Task: estimate the r²SCAN result for V$_2$Pd$_6$Cu (Fmmm, no. 69).
Answer: ⟨q$_{Bader}$⟩(V) 1.21 e, ⟨q$_{Bader}$⟩(Pd) -0.42 e and ⟨q$_{Bader}$⟩(Cu) 0.07 e

Task: estimate the r²SCAN result for CaSc$_2$HfS$_6$ (R3, no. 146).
Answer: ⟨q$_{Bader}$⟩(Ca) 1.53 e, ⟨q$_{Bader}$⟩(Sc) 1.90 e, ⟨q$_{Bader}$⟩(Hf) 2.30 e and ⟨q$_{Bader}$⟩(S) -1.27 e